Calculated properties

Pd4PtAg3 (Pm) was studied in DFT (PBEsol), where its volume of the unit cell equals 122.3 Å³ and its number of formula units Z equals 1.
Within r2SCAN meta-GGA, Ti24S25 (C2, monoclinic) is found to have a volume of the unit cell of 1490 Å³, a number of formula units Z of 2 and a volume per atom of 15.20 Å³.
Within r2SCAN meta-GGA, BaLa2Se3 (P-3m1, trigonal) is found to have a volume of the unit cell of 184.5 Å³ and a number of atoms in the cell of 6.
Within r2SCAN meta-GGA, ErNiGeH (P-3m1, trigonal) is found to have a volume of the unit cell of 112.5 Å³ and a number of atoms in the cell of 8.
K2MnSnP (P-42m, tetragonal) was studied in r2SCAN meta-GGA, where its volume of the unit cell (Z = 4) equals 570.2 Å³ and its volume per atom equals 28.51 Å³.
Within PET-OMAD-S (machine-learned potential), Zr4Ru (R-3m) is found to have a volume of the unit cell (hexagonal axes) of 296.9 Å³ and a number of atoms in the cell of 15.
Ge3Si (P-4m2, tetragonal) was studied in GFN1-xTB (tight binding), where its volume of the unit cell (4 atoms) equals 94.89 Å³.
Within DFT-LDA, VTaO4 (P21/c, monoclinic) is found to have a volume of the unit cell (Z = 2) of 127.1 Å³.
Within r2SCAN meta-GGA, RbSrCl3 (P4/mbm) is found to have a volume of the unit cell of 340.0 Å³, a number of atoms in the cell of 10 and a volume per atom of 34.00 Å³.
Within MACE-MPA-0 (machine-learned potential), LaSn2Sb (P4/mmm, tetragonal) is found to have a volume of the unit cell (Z = 1) of 112.0 Å³.
Within RPBE, CsScBr2Cl (P4/mmm, tetragonal) is found to have a volume of the unit cell (Z = 1) of 169.1 Å³.
Within PET-MAD-S 1.6 (machine-learned potential), TaW2Mo13 (P4/mmm) is found to have a volume of the unit cell of 254.8 Å³ and a number of atoms in the cell of 16.
Within r2SCAN meta-GGA, Au2PSe (R-3m, rhombohedral) is found to have a volume of the unit cell (hexagonal axes, Z = 3) of 224.2 Å³.
HoCu4In (F-43m, cubic) was studied in r2SCAN meta-GGA, where its volume of the unit cell equals 365.0 Å³, its number of formula units Z equals 4 and its volume per atom equals 15.21 Å³.
Within DFT (PBEsol), YAgSe2 (C2/m) is found to have a volume of the unit cell (16 atoms) of 396.9 Å³.
B1 CdO was studied in r2SCAN meta-GGA, where its volume of the unit cell equals 105.5 Å³ and its number of atoms in the cell equals 8.
Within HISS, Ag3PS2Te2 (C2, monoclinic) is found to have a volume of the unit cell of 410.1 Å³, a number of formula units Z of 2 and a volume per atom of 25.63 Å³.
Within sX-LDA, PbZnSe2 (Pmmn) is found to have a volume of the unit cell (8 atoms) of 211.7 Å³.
V2WReB4 (Imm2, orthorhombic) was studied in DFT (PBE), where its volume of the unit cell (16 atoms) equals 154.4 Å³ and its volume per atom equals 9.650 Å³.
In2GaAlAs4 (Cm) was studied in MACE-MPA-0+D3(BJ) (machine-learned potential), where its volume of the unit cell equals 409.5 Å³ and its number of atoms in the cell equals 16.
B3Al2As4Sb (R3m, rhombohedral) was studied in r2SCAN+SOC, where its volume of the unit cell (hexagonal axes) equals 546.2 Å³ and its number of atoms in the cell equals 30.
Pd7Cu (Fm-3m, cubic) was studied in DFT-LDA, where its volume of the unit cell equals 440.5 Å³ and its number of formula units Z equals 4.
Within GFN1-xTB (tight binding), Ru7Al (Fm-3m, cubic) is found to have a volume of the unit cell (Z = 4) of 429.4 Å³ and a volume per atom of 13.42 Å³.
Within r2SCAN meta-GGA, VCuCd2 (P4/mmm, tetragonal) (remark: not the ground state; doubtful) is found to have a volume of the unit cell (Z = 1) of 69.17 Å³.
Li2O2 (Pnnm, orthorhombic) was studied in r2SCAN meta-GGA, where its volume of the unit cell equals 71.04 Å³ and its number of formula units Z equals 2.
CaMn4Ge6 (I-42m, tetragonal) was studied in MACE-MPA-0 (machine-learned potential), where its volume of the unit cell equals 356.9 Å³ and its number of atoms in the cell equals 22.
SrTa3Au (Pmma, orthorhombic) was studied in r2SCAN meta-GGA, where its volume of the unit cell equals 920.4 Å³, its number of atoms in the cell equals 40 and its volume per atom equals 23.01 Å³.
Within DFT (PBEsol), Zr2Nb2Si3Ge (Pm) is found to have a volume of the unit cell of 134.6 Å³ and a number of atoms in the cell of 8.
Within MACE-MPA-0 (machine-learned potential), Ta6HfSiC4 (P-6m2, hexagonal) is found to have a volume of the unit cell (12 atoms) of 161.9 Å³ and a volume per atom of 13.49 Å³.
Zn3PbTe4 (P-43m, cubic) was studied in DFT (PBEsol), where its volume of the unit cell (8 atoms) equals 256.8 Å³ and its volume per atom equals 32.10 Å³.
ScGeTe4 (P-1, triclinic) was studied in r2SCAN+D4, where its volume of the unit cell (Z = 2) equals 418.3 Å³.
Sr3Au (Cmcm, orthorhombic) was studied in r2SCAN+rVV10, where its volume of the unit cell (Z = 4) equals 647.7 Å³.